| crystal | space group | system | theory | remark | result | observed |
|---|---|---|---|---|---|---|
| Ba₃Lu₂O₆ | I4/mmm | Ba 3d core level, reference: barium, in space group 229 | DFT (r2SCAN) | - | core-level binding energy referenced to the VBM 778.49 eV; core-level ΔEb -2.01 eV; initial-state shift -3.77 eV; core-level shift due to final-state effects 1.77 eV | - |
| TaRu₃ | Imm2 | - | DFT (r2SCAN) | - | DOS at EF with SOC 0.61 per eV per atom; spin-orbit-corrected cohesive energy E_coh 6.62 eV atom⁻¹ | - |
| WPd3 | I4/mmm | at 5 GPa | MACE-MPA-0 (machine-learned potential) | - | softest optical mode frequency at q = 0 (negative if unstable) 101.2 1/cm | - |
| Ta₃N₅ (110) (pseudobrookite type)/Cd (0001) interface | - | - | r2SCAN+rVV10 with HSE06 band edges | - | n-type Schottky barrier height 0.35 eV | - |
| YAsO3 | R3m | - | DFT (r2SCAN) | - | static dielectric constant κ 7.0 | - |
| La₂FeSn₂ | C2/m | - | DFT (r2SCAN) | - | Sn 5s orbital occupancy per atom 1.4; barycentre of the filled part of the Sn 5s band referenced to the Fermi energy -7.46 eV; Sn 5p orbital occupancy per atom 3.0; barycentre of the filled part of the Sn 5p band referenced to the Fermi energy -2.15 eV | - |
| CsKSn₂Bi₂ | P3m1 | - | r2SCAN+rVV10 | - | cesium electric field gradient (Vzz) -7.88 ×10²¹ V/m²; Cs quadrupolar asymmetry parameter ηQ 0.00; Cs quadrupolar coupling magnitude 0.653 MHz; highest NQR transition frequency for Cs 0.140 MHz; potassium electric field gradient (Vzz) -0.50 ×10²¹ V/m²; K quadrupolar asymmetry parameter ηQ 0.00 | - |
| C₁₀H₁₀Cl₄N₂Pt | C2/m | - | DFT (LDA) | - | electron effective mass 2.73 m₀ | - |
| RbNCO | R3m | lattice parameters set to KNCO values | DFT-PBEsol | without LO-TO splitting | highest phonon wavenumber at q = 0 (without LO–TO splitting) 2226 1/cm | - |
| LiH₃NBr | P2₁ | - | DD-PBE0 | - | computed band gap Eg 7.54 eV | - |
| BaFeSi4O10 | P21212 | (001) surface, ending in Ba over 2 O, from the bulk band edges | hybrid DFT (HSE06) | - | valence band maximum below the vacuum level 3.54 eV | - |
| CoNi₂ | P3̄m1 | - | PBEsol+SOC | - | total magnetic moment per atom 0.98 μ_B/atom | - |
| Y₂SnS | R3̄m | - | DFT (r2SCAN) | - | compression modulus 66 GPa | - |
| Na₃FeB₄O₉ | P2₁/m | - | r2SCAN+U shifted to the HSE06 gap | - | direct-transition absorption onset at α = 1 × 10⁴ cm⁻¹ 4.61 eV; computed absorption edge offset above Eg 0.07 eV; direct-transition absorption onset at α = 10 × 10⁴ cm⁻¹ 5.11 eV; direct absorption coefficient at 589 nm 0.00 per μm; ideal PCE at 0.5 μm absorber thickness (direct transitions only) 0.0 % | - |
| Li₃SnGe₂ | Cmcm | - | DFT (r2SCAN) | - | width of the photon-energy range with indefinite permittivity 1.57 eV; C* (CIE L*C*h) 2; lightness L* 81; color coordinate a* 0.00; colour coordinate b* -2; minimum plasma frequency over polarization directions 3.30 eV | - |
| BSb | F-43m | - | HSE06+D3 | - | total magnetic moment per atom 0.00 μ_B/atom | - |
| Ir₆Sn₂B | Fm3̄m | - | DFT (r2SCAN) | - | E_f -0.14 eV atom⁻¹ | - |
| KYCrCl6 | C2/c | - | r2SCAN+U+rVV10 | - | K 3p orbital occupancy per atom 6.0; occupied K 3p band center relative to the valence band maximum -13.29 eV; Y 4d orbital occupancy per atom 1.6; Cr 3d orbital occupancy per atom 4.6; occupied Cr 3d band center relative to the valence band maximum -1.98 eV; Cl 3p orbital occupancy per atom 5.5 | - |
| ScNbAl₄ | F4̄3m | - | DFT (r2SCAN) | - | plasma frequency 0.65 eV; Fermi velocity vF (rms) 2.59 ×10⁵ m/s; ρλ 321 ×10⁻¹⁶ Ω m² | - |
| alpha-neptunium (001) | - | film 5.9 angstroms in thickness | r2SCAN+SOC | doubtful: it includes the strain energy of another functional's geometry | surface energy σ 2.48 J/m2 | - |
| Al₂(Se₂O₅)(SeO₃)₂ | Pc | evaluated at temperature T = 300 K | DFT (r2SCAN) | - | 50% thermal conductivity accumulation frequency at 100 nm grain size 54 1/cm; 90% thermal conductivity accumulation frequency at 100 nm grain size 204 1/cm | - |
| BaYPd₈B₂ | P6/mmm | - | DFT (r2SCAN) | - | stiffness matrix element C11 212 GPa; stiffness matrix element C12 104 GPa; stiffness matrix element C13 77.6 GPa; stiffness matrix element C33 226 GPa; stiffness matrix element C44 41.8 GPa | - |
| cubic Ba₂MgWO₆ (100)/cubic CaS (100) stack | - | - | r2SCAN+rVV10 | - | ideal work of separation (W_sep) 1.56 J/m2; d_min (film–substrate) 2.46 Å; interface dipole potential -0.0218 eV | - |
| Ti₂ZrC | P6₃/mmc | - | PBEsol+DMFT | - | largest long-lived d-shell local moment in the paramagnetic state 0.092 μB; maximum equal-time d-shell moment 1.554 μB; quasiparticle mass enhancement 1.083 | - |
| BaCa₂MgPt | P4/mmm | - | DFT (r2SCAN) | - | bare intraband plasma frequency ħω_p 3.10 eV; smallest eigenvalue of the unscreened plasma frequency tensor 2.89 eV; lowest plasmon excitation energy 7.39 eV; localized surface plasmon resonance quality factor −ε1/ε2 at 633 nm 0.46; αs (opaque sample) 48 %; daylight transmittance of a 10 nm film 44 % | - |
| Ba₂SrFe₂O₆ | I4/mmm | - | hybrid DFT (HSE06) | - | computed band gap Eg 3.33 eV | - |
| amorphous Hf-Al-O-N (cation ratio Hf:Al = 83:17, N/(N+O) = 0.05) | - | - | r2SCAN+rVV10 | a learned potential made the glass | phonon heat capacity Cv(100 K) in the harmonic approximation 0.119 J/g·K; phonon heat capacity Cv(150 K) in the harmonic approximation 0.178 J/g·K; phonon heat capacity Cv(200 K) in the harmonic approximation 0.226 J/g·K; phonon heat capacity Cv(250 K) in the harmonic approximation 0.263 J/g·K; phonon heat capacity Cv(300 K) in the harmonic approximation 0.291 J/g·K; phonon heat capacity Cv(400 K) in the harmonic approximation 0.326 J/g·K | - |
| Zr₆MoIn | R3̄ | - | DFT (r2SCAN) | - | volume-specific absorption cross-section σ_abs/V of a small sphere in H₂O (400–700 nm) 13 μm²/μm³; volume-specific absorption cross-section σ_abs/V of a small sphere in H₂O (700–1350 nm) 4.2 μm²/μm³ | - |
| wurtzite BAs | P63mc | - | r2SCAN+rVV10 | - | mass density 5.24 g/cm3; formation energy ΔEcp relative to the most competing phases 18 meV atom⁻¹; E_coh 4.79 eV atom⁻¹ | BAs (F-43m): density = 5.22 g/cm³ |
| VNi₆Sb | P4/mmm | - | DFT (r2SCAN) | - | DOS at EF with SOC 0.82 per eV per atom | - |
| ZnWO₄ (010) (wolframite type)/In (101) interface | - | - | r2SCAN+rVV10 | this method failed a lab check: a work of adhesion's change between two substrates | separation work 0.49 J/m2; work of adhesion (capped at twice the metal surface energy) 0.49 J/m2; equilibrium contact angle 93 ° | - |
| Ca₂LaInS₄ | P2/m | - | PET-OMat-S (machine-learned potential) | - | volume per atom 25.8 Å3/atom | - |